{"formula": "SrTcO3", "sg": "Pnma", "xc": "r2SCAN", "net magnetic moment [μB per formula unit]": 0.00}
{"formula": "tetragonal As4 Be1 Mg1 Pb2", "sg": "#82", "xc": "r2SCAN+rVV10", "total magnetic moment [μB per formula unit]": 0.00}